Within r2SCAN+rVV10, In substituting for Pt (site 1 of 2) in TiSn2Pt2Se10 in P3m1 (1 in 6) is found to have an energy of substitution of -0.07 eV.
Within r2SCAN+rVV10, Ba8AsN4 in C2/m is found to have a rigidity modulus of 6.3 GPa, a tensile modulus of 17.4 GPa, a Poisson coefficient of 0.39, a calculated density of 4.78 g/cm³, a K of 26.2 GPa and a universal anisotropy index A^U of 14.
Within r2SCAN, NiRh14Al in P4/mmm, tetragonal is found to have an EFG tensor eigenvalue Vzz for Al of -0.14 ×10²¹ V/m², an asymmetry parameter of the electric field gradient at Al of 0.00, an absolute value of the nuclear quadrupole coupling constant of aluminum of 0.505 MHz and a maximum aluminum nuclear quadrupole resonance (NQR) frequency of 0.151 MHz.
CaScNi2P2 in P-3m1, trigonal was studied in r2SCAN, where its V/N equals 16.2 A^3/atom.
Ca3IrO6 in R-3, rhombohedral was studied in HSE06, where its calculated bandgap energy equals 2.25 eV.
Within SCAN, CuPd2Sn in Fm-3m, cubic (keeping the HfPd2Sn lattice) is found to have a near-Fermi-level density of states (DOS, window half-width ≈ 0.2 eV) of 0.426 states/eV per atom and a mean magnitude of the group velocity on the Fermi surface of 8.587 10⁵ m/s.
C13H13NOS in Pc was studied in r2SCAN+rVV10, where its C 2p orbital occupancy per atom equals 2.8, its centroid of the occupied C 2p PDOS (E_VBM = 0) equals -4.99 eV, its H 1s orbital occupancy per atom equals 0.6, its centroid of the occupied H 1s PDOS (E_VBM = 0) equals -6.27 eV, its O 2p orbital occupancy per atom equals 4.7 and its centroid of the occupied O 2p PDOS (E_VBM = 0) equals -5.44 eV.
Within r2SCAN, In2O3 (diindium trioxide) in C2/m, monoclinic is found to have an electron effective mass of 0.16 m_0. As measured, In2O3 (Ia-3) has an electron mass of 0.3 m_e (crystalline).
The O–vacancy complex (O_N–V_Si) in Si2N2O (disilicon dinitride oxide) in Cmc2_1, orthorhombic was studied in PBE0 (remark: O_N–v_Si can rearrange into a lower defect; v_Si can rearrange into a lower defect), where its binding energy Eb for (O_N-V_Si)^• from O_N^• + V_Si^× (positive = bound) equals 1.75 eV and its binding energy Eb for (O_N-V_Si)^× from O_N^• + V_Si′ (positive = bound) equals 3.28 eV.
LiMn3(HPO4)2(PO4) in C2/c, monoclinic was studied in r2SCAN+U, where its V/N equals 10.7 A^3/atom.
Within r2SCAN+rVV10, NH4F·NH3 in Pca21 is found to have a phonon cut-off frequency ν_max of 3514 1/cm, a zone-center wavenumber νLO of the highest longitudinal mode of 3514 1/cm, a phonon band centre of 1329 1/cm, a Debye temperature from the mean phonon frequency of 2550 K, a maximum phonon gap width Δω_max of 837 1/cm and a zero-point energy (ZPE) of 247.2 meV per atom.
Within r2SCAN+U, monoclinic cobalt(II) metavanadate is found to have a rigidity modulus of 39 GPa and a tensile modulus of 96 GPa.